According to DFT (PBEsol), PtNi2Ga (P4/mmm, No. 123) has a total magnetic moment per formula unit of 0.56 μ_B.
According to DFT (r2SCAN), Fe2NiIr (I4/mmm, No. 139) has a total magnetic moment per formula unit of 0.00 μ_B.
According to r2SCAN+U, ilmenite-type CuVO3 (R-3, No. 148) has a total magnetic moment per formula unit of 0.00 μ_B.
At the r2SCAN+rVV10 level, AlV4Te8 (F-43m, No. 216) shows a total magnetic moment per formula unit of 7.00 μ_B.
At the DFT (PBE) level, La2Sb (Pnnm, No. 58) shows a total magnetic moment per formula unit of 0.00 μ_B.
At the r2SCAN+U level, K3CoO4 (I-42m, No. 121) shows a total magnetic moment per formula unit of 0.00 μ_B.
According to LDA (VWN)+U, Na2NiO2 (P-3m1, No. 164) (remark: another spin order may be lower) has a total magnetic moment per formula unit of 1.50 μ_B.
At the r2SCAN+U level, NiCo3F12 (C2/c, No. 15) shows a total magnetic moment per formula unit of 0.00 μ_B.
According to DFT (r2SCAN), NaTmO2 (I41/amd) (remark: another spin order may be lower) has a total magnetic moment per formula unit of 2.0 μ_B.
According to DFT (r2SCAN), TaVCo2Sb2 (P-4m2, No. 115) (remark: another spin order may be lower) has a total magnetic moment per formula unit of 2.00 μ_B.
At the DFT (r2SCAN) level, Li2MnSi4O10 (P-1) shows a total magnetic moment per formula unit of 0.00 μ_B.
According to DFT (r2SCAN), Ni6CuBe2 (Immm, No. 71) has a total magnetic moment per formula unit of 2.20 μ_B.